DFT (r2SCAN) predicts that GaV2C MAX phase has a mean atoms-in-molecules (AIM) basin volume for V of 9.4 Å^3, a mean atoms-in-molecules (AIM) basin volume for Ga of 17.8 Å^3 and a mean atoms-in-molecules (AIM) basin volume for C of 10.5 Å^3.